r2SCAN meta-GGA predicts that La3Ni7Al2 [R-3m, #166] has a unscreened plasma energy of free electrons of 2.81 eV, a least unscreened plasma energy over polarisations of 2.43 eV, a lowest plasmon of 12.58 eV, a plasmonic quality −ε1/ε2 at 633 nm of 0.14, a sunlight absorbed by an opaque piece of 39 % and a daylight through a 10 nm film of 23 %.

r2SCAN meta-GGA gives Sr2Pt6BP [R-3m, #166] a unscreened plasma energy of free electrons of 3.24 eV, a lowest plasmon of 12.39 eV, a plasmonic quality −ε1/ε2 at 633 nm of 0.18, a sunlight absorbed by an opaque piece of 41 %, a daylight through a 10 nm film of 28 % and a width of hyperbolic range of 0.00 eV.

r2SCAN meta-GGA gives Ba2In6Sn3 [P-62m, #189] a unscreened plasma energy of free electrons of 3.51 eV, a least unscreened plasma energy over polarisations of 3.42 eV, a lowest plasmon of 10.70 eV, a plasmonic quality −ε1/ε2 at 633 nm of 0.23, a sunlight absorbed by an opaque piece of 34 % and a daylight through a 10 nm film of 17 %.

r2SCAN meta-GGA predicts that BaCu2Ge [Pmmn] has a unscreened plasma energy of free electrons of 3.08 eV, a least unscreened plasma energy over polarisations of 1.65 eV, a lowest plasmon of 10.93 eV, a sunlight absorbed by an opaque piece of 50 %, a daylight through a 10 nm film of 33 % and a width of hyperbolic range of 0.13 eV.

r2SCAN meta-GGA predicts that Sc6Sb2TeSe3 [C2/m, #12] has a unscreened plasma energy of free electrons of 3.09 eV, a least unscreened plasma energy over polarisations of 2.62 eV, a lowest plasmon of 17.22 eV, a sunlight absorbed by an opaque piece of 56 %, a daylight through a 10 nm film of 49 % and a width of hyperbolic range of 0.00 eV.

r2SCAN meta-GGA gives Y2PdPt2 [P4/mbm, #127] a unscreened plasma energy of free electrons of 4.11 eV, a lowest plasmon of 10.49 eV, a sunlight absorbed by an opaque piece of 43 %, a daylight through a 10 nm film of 27 %, a width of hyperbolic range of 0.00 eV and a mean interband ε2 from 800 to 2500 nm of 32.

r2SCAN meta-GGA gives ErPtAs [P63/mmc, #194] a unscreened plasma energy of free electrons of 3.19 eV, a least unscreened plasma energy over polarisations of 2.73 eV, a lowest plasmon of 14.98 eV, a sunlight absorbed by an opaque piece of 51 %, a daylight through a 10 nm film of 34 % and a width of hyperbolic range of 0.02 eV.

r2SCAN meta-GGA predicts that La2Pd3PtAl4 [P-4m2, #115] has a unscreened plasma energy of free electrons of 4.29 eV, a least unscreened plasma energy over polarisations of 2.85 eV, a lowest plasmon of 12.35 eV, a plasmonic quality −ε1/ε2 at 633 nm of 0.56, a sunlight absorbed by an opaque piece of 34 % and a daylight through a 10 nm film of 36 %.

r2SCAN meta-GGA predicts that NbRuPd2 [P4/mmm, #123] has a unscreened plasma energy of free electrons of 4.69 eV, a least unscreened plasma energy over polarisations of 4.08 eV, a lowest plasmon of 9.12 eV, a plasmonic quality −ε1/ε2 at 633 nm of 0.08, a sunlight absorbed by an opaque piece of 34 % and a daylight through a 10 nm film of 10 %.

r2SCAN meta-GGA predicts that Nb6InBi [Pm-3, #200] has a unscreened plasma energy of free electrons of 3.27 eV, a lowest plasmon of 19.15 eV, a plasmonic quality −ε1/ε2 at 633 nm of 0.01, a sunlight absorbed by an opaque piece of 40 %, a daylight through a 10 nm film of 18 % and a mean interband ε2 from 800 to 2500 nm of 45.

r2SCAN meta-GGA predicts that MgCu2Zn [P4/mmm, #123] has a unscreened plasma energy of free electrons of 8.72 eV, a least unscreened plasma energy over polarisations of 8.49 eV, a lowest plasmon of 12.66 eV, a plasmonic quality −ε1/ε2 at 633 nm of 1.4, a sunlight absorbed by an opaque piece of 22 % and a daylight through a 10 nm film of 38 %.

r2SCAN meta-GGA predicts that ScHfPdCu [F-43m, #216] has a unscreened plasma energy of free electrons of 4.42 eV, a lowest plasmon of 12.78 eV, a plasmonic quality −ε1/ε2 at 633 nm of 0.64, a sunlight absorbed by an opaque piece of 40 %, a daylight through a 10 nm film of 54 % and a mean interband ε2 from 800 to 2500 nm of 30.